ordered Cd0.5Mg0.25Zn0.25Se0.375Te0.625 (Pm) by r2SCAN => unit-cell volume (16 atoms) 488.8 Å³
TiV2Ge3Sb3 (P4/nmm) by r2SCAN => unit-cell volume 320.6 Å³, number of atoms in the cell 18, volume per atom 17.81 Å³
Zr2Ag2InSn3 (Fmmm) by r2SCAN => unit-cell volume (32 atoms) 678.7 Å³
RuRhAl2 (P4/mmm) by RPBE => unit-cell volume (Z = 1) 54.85 Å³
CeOs5B3 (Pm) by r2SCAN => unit-cell volume (Z = 1) 118.8 Å³, volume per atom 13.20 Å³
ScCo2B2 (Fddd) by SevenNet-l3i5 (machine-learned potential) (remark: doubtful: it relaxed to a cell whose proportions differ from the given one's by over 8%) => unit-cell volume (Z = 8) 453.5 Å³
HfTaCSi (R3m) by PET-OMat-S (machine-learned potential) => unit-cell volume (hexagonal axes, Z = 3) 177.9 Å³
HfTaN3 (Pnma) by r2SCAN => unit-cell volume (20 atoms) 209.4 Å³